crystal, symmetry, case, theory, result
Ag3CuBr8, R-3m, -, PBEsol+DMFT, electronic specific heat coefficient 13.24 mJ/(mol K²)
PdBi(s), -, -, DFT (r2SCAN), ΔV/V on formation from the elements -12.6 %; heat of formation -59.0 kJ/mol; reaction energy for formation from competing phases -14.8 kJ/mol; tensile modulus 72.0 GPa; B 99 GPa; shear modulus 26 GPa
Mg3In5Ga3, P-62m, -, DFT (r2SCAN), E_hull 112 meV per atom; E_coh per atom 2.34 eV atom⁻¹; Fermi-level density of states 0.39 per eV per atom; band value of the electronic specific heat coefficient 10.0 mJ/(mol K²); theoretical density 5.61 g/cm^3
Ni8Zn, I4/mmm, [110] axis strained uniaxially by -2%, PBEsol+DMFT, electronic specific heat coefficient 107.82 mJ/(mol K²)
C2H2N8O3Pb, C2/c, -, r2SCAN+rVV10, 50 K vibrational entropy 30 J/(mol K); 100 K vibrational entropy 82 J/(mol K); 200 K vibrational entropy 168 J/(mol K); 298 K vibrational entropy 240 J/(mol K); 600 K vibrational entropy 416 J/(mol K); 1000 K vibrational entropy 581 J/(mol K)
Sc4TiRh5, P4/mmm, -, DFT (r2SCAN), E_hull 13 meV per atom; E_coh per atom 5.81 eV atom⁻¹; Fermi-level density of states 0.55 per eV per atom; band value of the electronic specific heat coefficient 12.9 mJ/(mol K²); theoretical density 7.61 g/cm^3
Y3SbO7, P-1, -, DFT (r2SCAN), 50 K vibrational entropy 11 J/(mol K); 100 K vibrational entropy 47 J/(mol K); 200 K vibrational entropy 135 J/(mol K); 298 K vibrational entropy 212 J/(mol K); 600 K vibrational entropy 378 J/(mol K); 1000 K vibrational entropy 513 J/(mol K)
Ca3LaMg2, Pmc21, -, DFT (r2SCAN), E_hull 54 meV per atom; E_coh per atom 2.29 eV atom⁻¹; Fermi-level density of states 1.12 per eV per atom; band value of the electronic specific heat coefficient 15.90 mJ/(mol K²); theoretical density 2.44 g/cm^3
La4GeSb, P21/m, -, DFT (r2SCAN), E_hull 72 meV per atom; E_coh per atom 4.55 eV atom⁻¹; Fermi-level density of states 0.69 per eV per atom; band value of the electronic specific heat coefficient 9.72 mJ/(mol K²); theoretical density 6.27 g/cm^3; formation energy per atom including spin-orbit coupling -0.857 eV atom⁻¹
Sc4Pd3Pt, R-3m, -, DFT (r2SCAN), E_hull 0.0 meV per atom; E_coh per atom 5.28 eV atom⁻¹; Fermi-level density of states 0.60 per eV per atom; band value of the electronic specific heat coefficient 11.36 mJ/(mol K²); theoretical density 8.09 g/cm^3; formation energy per atom including spin-orbit coupling -1.015 eV atom⁻¹
ordered Ga0.4Al0.6As, Imm2, -, PET-OMAD-S (machine-learned potential), wavenumber of the lowest-lying optical phonon at the Brillouin zone centre (negative if imaginary) 64.12 cm^-1; average linear thermal expansion coefficient at 300 K 4.116 ×10⁻⁶ K⁻¹; thermodynamic Grüneisen parameter γth at 300 K 0.494; Cp at 300 K 45.34 J/(mol K); entropy at 298.15 K 61.68 J/(mol K)
ZrIrBi, F-43m, -, DFT (r2SCAN), wavenumber of the lowest-lying optical phonon at the Brillouin zone centre (negative if imaginary) 147.8 cm^-1; average linear thermal expansion coefficient at 300 K 7.113 ×10⁻⁶ K⁻¹; thermodynamic Grüneisen parameter γth at 300 K 1.756; Cp at 300 K 72.60 J/(mol K); entropy at 298.15 K 111.33 J/(mol K)
Ti7Mn8Al, Pm-3m, "double counting: fixed, bands: r2scan, kelvin: 600", r2SCAN+DMFT at 600 K with a fixed double counting, relative DMFT spectral weight of the magnetic ions at the poorer gap edge (taken as 0 for no gap or a gap set by a wide band) 0.00 %; electronic heat capacity coefficient by DMFT 98 mJ/(mol K²)
HfNiSi, Pnma, -, DFT (r2SCAN), CV at 50 K 14.1 J/(mol K); CV at 100 K 37.2 J/(mol K); CV at 200 K 59.1 J/(mol K); CV at 298 K 66.6 J/(mol K); CV at 600 K 72.6 J/(mol K); CV at 1000 K 74.1 J/(mol K)
lanarkite-type Pb2O(SeO4), -, -, DFT (r2SCAN), CV at 50 K 62.4 J/(mol K); CV at 100 K 96.8 J/(mol K); CV at 200 K 137.6 J/(mol K); CV at 298 K 159.2 J/(mol K); CV at 600 K 185.6 J/(mol K); CV at 1000 K 194.4 J/(mol K)
Cd2P2Se6, R-3, -, r2SCAN+rVV10, 50 K vibrational entropy 62 J/(mol K); 100 K vibrational entropy 152 J/(mol K); 200 K vibrational entropy 283 J/(mol K); 298 K vibrational entropy 372 J/(mol K); 600 K vibrational entropy 538 J/(mol K); 1000 K vibrational entropy 664 J/(mol K)